According to a search for surface states (r2SCAN), Cu2In2TeS3 (space group C2) (remark: may differ on a face or cut of like energy; a narrow gap among heavy atoms, without spin-orbit coupling) has a calculated band gap narrowing due to unoccupied surface states of 0.00 eV, a calculated energy by which filled surface states extend into the bandgap of 0.00 eV and a calculated part of the energy gap E_g taken up by surface states of 0.00 eV.